Within PBEsol, CaMnRuGe2 (space group I-4m2) is found to have a net moment per formula unit of 2.58 μB. B2 RhFe (space group Pm3̄m) was studied in PBE, where its total magnetic moment per formula unit equals 4.22 μB. NaKRbSb (space group F4̄3m) was studied in HSEsol, where its total spin moment equals 0.00 μB per formula unit. Within vdW-DF3-opt2, CuSO4·5H2O (space group P-1) is found to have a total spin moment of 1.00 μB per formula unit.